formula & symmetry & method & colour parameter L* & a* value & colour coordinate b* & metric chroma C*ab \\
\hline
trigonal Ti4Ga2CO & P-3m1, No. 164 & r2SCAN meta-GGA & 78 & 1 & 7 & 7 \\
tetragonal Sc2RhGa8 & P4/mmm, No. 123 & r2SCAN meta-GGA & 83 & 0.00 & 0.00 & 0.00 \\
Sc4Pt3 & R-3m & r2SCAN meta-GGA & 76 & -1 & 23 & 23 \\
rhombohedral AuSn2S & R-3m, No. 166 & r2SCAN meta-GGA & 85 & 0.00 & -4 & 4 \\
LaPd5Au2 & I4/mmm & r2SCAN meta-GGA & 80 & 1 & 5 & 5 \\
monoclinic Mg2Pt2In & C2/c, No. 15 & r2SCAN meta-GGA & 78 & 1 & 2 & 2 \\
AgInBi & Immm & r²SCAN+rVV10 & 90 & -1 & 3 & 3 \\
CaIn2 & P63/mmc & r2SCAN meta-GGA & 86 & 0.00 & 3 & 3 \\
cubic AlTa4S8 & F-43m, No. 216 & r2SCAN meta-GGA & 61 & -3 & -6 & 6 \\
hexagonal Sc6AlSn2 & P-62m, No. 189 & r2SCAN meta-GGA & 75 & 4 & 4 & 6 \\
MgPd2Zn3 & C2/c & r2SCAN meta-GGA & 82 & 5 & 11 & 12 \\
rhombohedral HgCd4Po5 & R3m, No. 160 & r²SCAN+rVV10 & 68 & -1 & 8 & 8 \\